- olivine-type Ca$_{2}$SiSe$_{4}$, native Si interstitial: r2SCAN+rVV10 with HSE06 band edges double acceptor level (−/2−) above E$_{v}$ 3.34 eV, double acceptor level (−/2−) below E$_{c}$ 0.12 eV
- RuNbSb half-Heusler, (001) biaxial strain, ε = -2.4%: HSE06 calculated minimum direct band gap 2.174 eV